We ran r2SCAN+rVV10 on UZnBa$_2$Se$_5$ (space group Cmc2$_1$) and found that its distance between the nearest zinc and selenium atoms is 2.37 Å, its distance between the nearest uranium and selenium atoms is 2.76 Å and its distance between the nearest barium and selenium atoms is 3.18 Å.
We ran r2SCAN+D3(BJ) on RuNO$_2$F$_6$ (space group Cmmm) (at 3 GPa) and found that its lowest zone-center optical phonon frequency (negative if imaginary) is -37.26 cm^-1.
When Ba2MnSi2O7 (space group P-421m) is calculated with r2SCAN+U, the hull distance is 0.0 meV/atom and the mass density is 4.40 g cm⁻³.
When Au$_2$MgSr$_2$ (space group Immm) is calculated with DFT-r2SCAN, the N(E$_F$) with SOC is 0.44 per eV per atom.
We ran DFT-r2SCAN on Sc4IrZn2Al (space group R-3m) and found that its bulk modulus B$_0$ is 100 GPa.
When YScAs2 (space group R-3m) is calculated with DFT-r2SCAN, the Drude plasma energy ħΩ_p is 2.21 eV, the √⟨v_F²⟩ is 6.70 ×10⁵ m/s, the interconnect figure of merit ρλ is 68.5 ×10⁻¹⁶ Ω m², the minimum plasma energy ħω_p is 2.21 eV, the ħω_p (max) is 2.23 eV and the resistivity scaling figure of merit ρλ for the best axis is 67.5 ×10⁻¹⁶ Ω m².
When Mg$_2$GaO$_5$B (space group Pbam) is calculated with DFT-r2SCAN, the bulk-to-shear modulus ratio is 1.92, the longitudinal speed of sound is 8.43 km s⁻¹, the S-wave velocity V$_S$ is 4.67 km s⁻¹, the v$_m$ is 5.20 km s⁻¹, the Debye temperature is 736 K and the minimum lattice contribution to the thermal conductivity is 2.2 W m-1 K-1.
In the lab, Er2SiO5 (C2/c) shows a density of 6.8 g/cm³. When B-type Er$_2$SiO$_5$ is calculated with DFT-r2SCAN, the shear elastic modulus is 67.6 GPa, the tensile modulus is 166 GPa, the ν is 0.23, the mass density is 7.08 g cm⁻³, the bulk modulus (K) is 97.4 GPa and the universal anisotropy factor A$_U$ is 0.65.
When CuSO$_4$ (space group C2/c) (T/K = 300) is calculated with DFT-r2SCAN, the heat-carrier mean free path (median) is 32 nm, the median velocity of the phonons responsible for heat conduction is 2.9 km s⁻¹ and the median τ$_{ph}$ (heat carriers) is 9.7 ps.
We ran r2SCAN+rVV10 on Cd$_2$BaK$_2$Te$_4$ (space group C2/m) and found that its m$_e$* is 0.25 mₑ.
When SnHfO$_4$ (space group Cmmm) (at 7.5 GPa) is calculated with DFT-HSE06, the theoretical minimum vertical band gap is 4.432 eV.
We ran r2SCAN+rVV10 on Cd incorporated on the Tl sublattice (Cd$_\text{Tl}$) in HgTlAsS$_3$ (space group Cmce) (25% Cd-doped) and found that its theoretical HOMO-LUMO gap is 0.000 eV.